DFT results

1. NiRh4In5 [P4/mmm]: r2SCAN ε_2^inter(3 eV) 9.9, ε_2^inter(5 eV) 9.4
2. Zr3NbSe8 [R-3m]: r2SCAN+rVV10 magnitude of the Nb quadrupole coupling constant 32.6 MHz, highest zero-field quadrupole resonance frequency of the Nb nuclei 5.44 MHz
3. K3BiAs6Se12 [P-3]: r2SCAN+rVV10 magnitude of the As quadrupole coupling constant 122 MHz, highest zero-field quadrupole resonance frequency of the As nuclei 61.2 MHz
4. V6O7F5 [Pm]: r2SCAN+U bare plasma frequency ω_pl 0.89 eV, RMS Fermi velocity 1.10 ×10⁵ m/s, interconnect figure of merit ρλ 73.1 ×10⁻¹⁶ Ω m², plasma frequency along the direction where it is lowest 0.55 eV, maximum plasma frequency 1.33 eV, product of resistivity and electron mean free path along the most favourable axis 36.3 ×10⁻¹⁶ Ω m²
5. ZnHfN2 [I-42d]: PBEsol lowest optical-branch frequency at the BZ center (negative for an imaginary mode) 130.5 cm⁻¹, mean clamped-ion dielectric constant 6.929, n_avg (long-wavelength limit, mean over directions) 2.632, signed birefringence (n_ε − n_ω) 0.061
6. ZnBeSi2N4 [Pc]: r2SCAN modulus of rigidity 150 GPa, Young's modulus E 368 GPa
7. NiMn2Ti3(PO4)6 [R3]: r2SCAN+U valence band effective density of states N_v at room temperature 6.1e+20 cm⁻³, VB1–VB2 splitting in the spin channel of the VBM 0.00 eV, energy distance to the opposite-spin VBM 0.25 eV
8. Ta7Ir [Pm-3]: r2SCAN absorption cross section per unit volume of a small sphere in water from 400 to 700 nm 11 μm²/μm³, absorption cross section per unit volume of a small sphere in water from 700 to 1350 nm 3.9 μm²/μm³
9. Sr2AgAu4Ge3 [P-4m2]: r2SCAN ρλ along the worst axis 28.3 ×10⁻¹⁶ Ω m²
10. Cu2CdSiS3Se [Cm]: PBEsol (remark: without LO-TO splitting) highest Γ-point phonon frequency 488 cm⁻¹
11. Ti2FePtSb2 [I-42d]: r2SCAN with spin–orbit coupling (remark: The undoped crystal's own electrons and holes change the coefficient by 10 μV/K or more up to 10¹⁹ per cm³ at 900 K, and the second set's often at heavier doping and lower temperature too. Those values hang on the gap, and on giving electrons and holes the same relaxation time. HSE06 gives these bands a gap of 1.55 eV) σ/τ (undoped, 600 K) 0.00070 ×10¹⁸ per Ω m s, σ/τ (undoped, 900 K) 0.033 ×10¹⁸ per Ω m s
12. Ba5(AsO4)2(SO4)S [Pm]: r2SCAN first-order pressure coefficient of the electronic gap 59.3 meV/GPa, calculated hydrostatic deformation potential of the gap (dE_g/dlnV) -3.37 eV, calculated slope of the minimum direct gap vs. ln(V/V_0) -3.38 eV, bulk modulus 56.8 GPa
13. AuGe2S2 [C2/m]: r2SCAN with spin–orbit coupling (remark: The undoped crystal's own electrons and holes change the coefficient by 10 μV/K or more up to 10²¹ per cm³ at 300 K, up to 10²¹ at 600 K and up to 10²¹ at 900 K, and the second set's often at heavier doping and lower temperature too. Those values hang on the overlap, and on giving electrons and holes the same relaxation time. r2SCAN can close a real gap. HSE06 gives these bands no gap) smallest principal value of intrinsic σ/τ at room temperature 12 ×10¹⁸ per Ω m s, smallest principal value of intrinsic σ/τ at 600 K 11 ×10¹⁸ per Ω m s, smallest principal value of intrinsic σ/τ at 900 K 10 ×10¹⁸ per Ω m s
14. Pd6Sb2Se [P-62m]: r2SCAN intensity reflection coefficient at 450 nm 42 %, intensity reflection coefficient at 550 nm 56 %, intensity reflection coefficient at 633 nm 55 %, intensity reflection coefficient at 650 nm 55 %
15. F-43m BP(110) on P4/nmm TmOI(001): r2SCAN+rVV10 work of separation W_sep 0.21 J m-2, shortest interatomic distance across the interface 3.77 Å, potential step due to the interface dipole 0.10 eV
16. Te_Si at the C54-TiSi2(311)/Si(111) interface, 0.43×10¹⁴ per cm²: r2SCAN (remark: an idealized interface; this method failed its lab check) electron barrier change due to interface doping, Φ_Bn(doped) − Φ_Bn(clean) -0.04 eV
17. Cs2BaHg2S4 [C2/m]: r2SCAN mean interatomic distance between mercury and its 4 nearest neighbouring atoms 2.639 Å
18. Be2TeSe [Pna21], As on Se's site: the study of a defect (r2SCAN+rVV10, against HSE06's band edges, with one trapped carrier's self-interaction removed) defect formation energy at mid-gap under the most favorable growth conditions -0.22 eV
19. CoIn2O4 [Fd-3m]: r2SCAN+U electron effective mass m* 0.27 m_e
20. glassy Al2O3–HfO2 (62.6 mol% Al2O3, 37.4 mol% HfO2): r2SCAN+rVV10 (remark: a learned potential made the glass) gravimetric density 5.025 g/cc, elastic modulus 153.275 GPa, mean cation coordination number 5.004, bond length (mean) 1.899 Å, formation energy per atom -3.347 eV per atom
21. CaGa2P2 [P63/mmc]: r2SCAN specific isochoric heat capacity c_v at T = 298 K 0.468 J/(g K)
22. Tb3CuAl3Ge2 [P-62m]: r2SCAN Ge 4s orbital occupancy per atom 1.3, Ge 4s-band center vs. E_F (occupied states) -8.95 eV, Ge 4p orbital occupancy per atom 3.0, Ge 4p-band center vs. E_F (occupied states) -2.88 eV
23. Sr2CaAu4Ga3 [P-4m2]: r2SCAN ρλ along the worst axis 29.2 ×10⁻¹⁶ Ω m²
24. Mg6PdTi5Br36 [P321], Mg-site Li: r2SCAN+rVV10, against HSE06's band edges acceptor level above the VBM 0.79 eV, depth of the defect's deepest level from the nearer band edge 0.79 eV